HgCd3STe3 [No. 160] was studied in GGA-PBEsol, where its volume of the unit cell (hexagonal axes) equals 762.1 Å³, its number of formula units Z equals 3 and its volume per atom equals 31.75 Å³.
Ti4HCl [No. 10] was studied in PET-OMat-S (machine-learned potential), where its volume of the unit cell (Z = 1) equals 85.97 Å³.
Within r²SCAN, TiWB2 [No. 38] is found to have a volume of the unit cell (Z = 2) of 82.13 Å³.
Within HSE, CuGa4MnSe8 [No. 160] is found to have a volume of the unit cell (hexagonal axes, 42 atoms) of 913.1 Å³.
Zn4ZrSnSiGeN8 [P1] was studied in r²SCAN, where its volume of the unit cell equals 194.6 Å³ and its number of atoms in the cell equals 16.
Within r2SCAN+rVV10, CsK3MgBr6 [No. 167] is found to have a volume of the unit cell (hexagonal axes, Z = 6) of 2230 Å³.
Within r2SCAN+rVV10, Cs2Te2 [Pbam] is found to have a volume of the unit cell (Z = 2) of 350.0 Å³.
Within r2SCAN+D3(BJ), Au2Bi2ZrO4Se2 [I4/mmm] is found to have a volume of the unit cell of 361.9 Å³ and a number of formula units Z of 2.
Within GFN1-xTB (tight binding), In2PAs [No. 8] is found to have a volume of the unit cell of 654.1 Å³, a number of formula units Z of 6 and a volume per atom of 27.25 Å³.
Na3PuO4 [Cmmm] was studied in r2SCAN+U, where its volume of the unit cell (Z = 2) equals 213.6 Å³.
ScPdAg [No. 194] was studied in GGA-PBEsol, where its volume of the unit cell equals 103.2 Å³, its number of formula units Z equals 2 and its volume per atom equals 17.19 Å³.
Within MACE-MPA-0 (machine-learned potential), Ti3TaCN [No. 38] is found to have a volume of the unit cell (12 atoms) of 156.1 Å³.
Within DFT-LDA, MoSeTe [No. 160] is found to have a volume of the unit cell (hexagonal axes, 9 atoms) of 195.0 Å³ and a volume per atom of 21.66 Å³.
NiSi3 [No. 11] was studied in r²SCAN, where its volume of the unit cell (8 atoms) equals 111.8 Å³.
Within GGA-PBEsol, MgSe [No. 36] is found to have a volume of the unit cell (8 atoms) of 209.2 Å³ and a volume per atom of 26.15 Å³.
Ba2MgGa2P4 [C2/m] was studied in r²SCAN, where its volume of the unit cell equals 428.2 Å³, its number of formula units Z equals 2 and its volume per atom equals 23.79 Å³.
wurtzite LiBr [No. 186] was studied in GGA-PBEsol, where its volume of the unit cell equals 98.01 Å³, its number of formula units Z equals 2 and its volume per atom equals 24.50 Å³.
NaLa2TlS4 [No. 10] was studied in GGA-PBEsol, where its volume of the unit cell (8 atoms) equals 214.3 Å³.
Within PET-OMAD-S (machine-learned potential), WSe3 [P21/c] is found to have a volume of the unit cell of 353.3 Å³ and a number of atoms in the cell of 16.
SrZrO2S [No. 99] was studied in DFT-LDA, where its volume of the unit cell equals 87.30 Å³ and its number of atoms in the cell equals 5.
Within PET-OMat-S (machine-learned potential), ZrCuSn [No. 187] is found to have a volume of the unit cell (6 atoms) of 114.5 Å³.
AgSbSSe [No. 160] was studied in r²SCAN, where its volume of the unit cell (hexagonal axes, 12 atoms) equals 336.1 Å³.
Within EAM (force field), Fe2Co2PtNi [No. 99] is found to have a volume of the unit cell (Z = 1) of 68.92 Å³.
La2CoIr3B4C2 [P42/nnm] was studied in r²SCAN, where its volume of the unit cell (24 atoms) equals 306.8 Å³ and its volume per atom equals 12.78 Å³.
Within r²SCAN, Sr3V2O8 [No. 166] is found to have a volume of the unit cell (hexagonal axes) of 548.3 Å³ and a number of atoms in the cell of 39.
Within r²SCAN, L12 VPt3 is found to have a volume of the unit cell (Z = 1) of 59.75 Å³ and a volume per atom of 14.94 Å³.
Within HSE, Ba6Sr3Pb3Cu6Sn6Sb2S32 [No. 1] is found to have a volume of the unit cell of 1498 Å³, a number of atoms in the cell of 58 and a volume per atom of 25.83 Å³.
In2BAlAs4 [No. 160] was studied in r²SCAN, where its volume of the unit cell (hexagonal axes) equals 561.0 Å³ and its number of atoms in the cell equals 24.
Mg2Sn2GeO8 [No. 12] was studied in GGA-PBEsol, where its volume of the unit cell (26 atoms) equals 325.1 Å³ and its volume per atom equals 12.51 Å³.
Sn4PbS2Se3 [Imm2] was studied in HSE, where its volume of the unit cell equals 543.5 Å³ and its number of formula units Z equals 2.
GaAl2BP4 [No. 6] was studied in PET-OMat-S+D3(BJ) (machine-learned potential), where its volume of the unit cell equals 141.9 Å³ and its number of atoms in the cell equals 8.
La4I9Br3 [No. 6] was studied in r2SCAN+rVV10, where its volume of the unit cell (16 atoms) equals 593.0 Å³.